DFT results

EAM (force field) run on Fe₂Pd₃Au in Cmmm finished: average volume per atom = 14.1 Å^3/atom
HISS run on YSi2 in P6/mmm, Re substituting for Y, 25% Re finished: electronic density of states near the Fermi level (within about 0.4 eV) = 0.272 states/eV per atom